{"formula": "GaS3Sb(1 3 0)", "sg": "Cmc21, No. 36", "xc": "r2SCAN+rVV10", "remark": "perhaps lowered by a distortion", "surface energy per unit area [J m-2]": 0.38}
{"formula": "Au3Ba3Zn", "sg": "C2/m, No. 12", "xc": "r2SCAN", "shear modulus μ [GPa]": 12, "Young's modulus [GPa]": 33}
{"formula": "FLa3N4Ti", "sg": "I4/mcm, No. 140", "xc": "r2SCAN", "cell volume per atom [Å3/atom]": 15.2}
{"formula": "NpO8P2Rb2", "sg": "P-3, No. 147", "xc": "r2SCAN", "calculated minimum direct band gap [eV]": 2.00, "calculated Eg^SOC [eV]": 1.87}